DFT results

Dy2WO6 [C2/c]; DFT-r2SCAN; bulk elastic modulus 134 GPa